First-principles data

According to DFT (r2SCAN), In8IrYb2 (P4/mmm, tetragonal) (remark: metallic, and in good metals electrons carry most of the heat) has a Pugh's ratio B/G of 1.76, a longitudinal wave velocity of 3.49 km s⁻¹, a S-wave velocity V_S of 1.99 km s⁻¹, an average acoustic velocity of 2.21 km s⁻¹, a T_D of 230 K and a minimal lattice thermal conductivity (k_min) of 0.51 W/(m·K).
According to DFT (r2SCAN), AgDyGe (P-62m, hexagonal) (remark: metallic, and in good metals electrons carry most of the heat) has a Pugh's ratio B/G of 1.62, a longitudinal wave velocity of 4.27 km s⁻¹, a S-wave velocity V_S of 2.48 km s⁻¹, an average acoustic velocity of 2.76 km s⁻¹, a T_D of 300 K and a minimal lattice thermal conductivity (k_min) of 0.69 W/(m·K).
At the DFT (r2SCAN) level, Ru3Sr2O8 (C2/m, monoclinic) shows a Pugh's ratio B/G of 4.17, a longitudinal wave velocity of 5.47 km s⁻¹, a S-wave velocity V_S of 2.33 km s⁻¹, an average acoustic velocity of 2.64 km s⁻¹, a T_D of 327 K and a minimal lattice thermal conductivity (k_min) of 0.98 W/(m·K).
At the DFT (r2SCAN) level, CuZr4Si4 (C2/m, monoclinic) (remark: metallic, and in good metals electrons carry most of the heat) shows a Pugh's ratio B/G of 1.47, a longitudinal wave velocity of 6.97 km s⁻¹, a S-wave velocity V_S of 4.16 km s⁻¹, an average acoustic velocity of 4.61 km s⁻¹, a T_D of 534 K and a minimal lattice thermal conductivity (k_min) of 1.3 W/(m·K).